Computed values

r2SCANh gives ZnAl₃₁As₃₁Po in Cm, monoclinic a total magnetic moment of 0.00 μB per formula unit.
r²SCAN gives the indium molybdenum oxide InMo₄O₆ in P4/mbm, tetragonal a total magnetic moment of 0.00 μB per formula unit.
r²SCAN gives BaMg2Sb2 in I4/mmm a total magnetic moment of 0.00 μB per formula unit.
LDA gives the lanthanum iron aluminum oxide La₃FeAl₂O₉ in P4/mmm, tetragonal (remark: another spin order may be lower) a total magnetic moment of 2.39 μB per formula unit.
HSE gives the bismuth copper selenide BiCu₃Se₄ in R3m, rhombohedral a total magnetic moment of 0.00 μB per formula unit.
GGA-PBEsol gives Hg2SnF6 in P-1 a total magnetic moment of 0.00 μB per formula unit.
r²SCAN predicts that the neodymium copper germanide Nd₃Cu₄Ge₄ in Immm, orthorhombic (remark: 4f moments left out) has a total magnetic moment of 0.00 μB per formula unit.
GGA-PBEsol gives Ni₇Pb intermetallic in P-6m2, hexagonal (remark: another spin order may be lower) a total magnetic moment of 2.41 μB per formula unit.
vdW-DF-C09 gives LiNbO3-type NiTiO₃ a total magnetic moment of 0.00 μB per formula unit.
r²SCAN predicts that the strontium thorium oxide Sr₆ThO₈ in Cmmm, orthorhombic has a total magnetic moment of 0.00 μB per formula unit.
optB86b-vdW predicts that SnP3 in R-3m has a total magnetic moment of 0.00 μB per formula unit.
r²SCAN gives PrCoSi3 in I4mm (remark: 4f moments left out) a total magnetic moment of 0.00 μB per formula unit.
r²SCAN gives the gallium tantalum fluoride GaTaF₆ in R-3, rhombohedral a total magnetic moment of 0.00 μB per formula unit.
r²SCAN predicts that the platinum tin boride Pt₆Sn₂B in Fm-3m, cubic has a total magnetic moment of 0.00 μB per formula unit.
GGA-PBEsol gives PdNi₅ intermetallic in P-3m1, trigonal (remark: another spin order may be lower) a total magnetic moment of 3.49 μB per formula unit.
r²SCAN gives LaPdSn₃ intermetallic in I4mm, tetragonal a total magnetic moment of 0.00 μB per formula unit.
r2SCAN+rVV10 predicts that Fe₃GeTe₂ in P6₃/mmc, hexagonal has a total magnetic moment of 7.05 μB per formula unit.
r2SCAN+rVV10 predicts that Ca(SH)₂ in P-3m1, trigonal has a total magnetic moment of 0.00 μB per formula unit.
PBE+U gives the gadolinium lanthanum vanadium carbide GdLa₂V₂C₆ in I4/mmm, tetragonal (remark: another spin order may be lower) a total magnetic moment of 6.81 μB per formula unit.
r²SCAN gives MnZrSe3 in C2/m a total magnetic moment of 0.00 μB per formula unit.
r²SCAN gives the indium gallium aluminum oxide InGa₂AlO₆ in C2/c, monoclinic a total magnetic moment of 0.00 μB per formula unit.
GGA-PBEsol gives the zirconium nickel silicide ZrNi₃Si₂ in P6/mmm, hexagonal a total magnetic moment of 0.75 μB per formula unit.
GGA-PBEsol predicts that CrMnSi2 in Pmn21 (remark: another spin order may be lower) has a total magnetic moment of 1.00 μB per formula unit.
r²SCAN gives Sc₆MnRh₅ intermetallic in Immm, orthorhombic a total magnetic moment of 4.16 μB per formula unit.